* triclinic Ba2YAlSe5 in P-1, point defect N(Se), crystallographic site 2i, (x, y, z) = (0.21, 0.41, 0.93): HSE06 hybrid DFT transition level above valence band (+1/-1) 0.86 eV, transition level below conduction band (+1/-1) 1.67 eV
* beta-Ga2O3 in C2/m, Li on Ga's site next to Zr on Ga's site: HSE06 hybrid DFT transition level above valence band (+2/+1) 0.67 eV, transition level below conduction band (+2/+1) 3.52 eV, transition level above valence band (+1/0) 0.79 eV, transition level below conduction band (+1/0) 3.40 eV, transition level above valence band (0/-1) 1.19 eV, transition level below conduction band (0/-1) 2.99 eV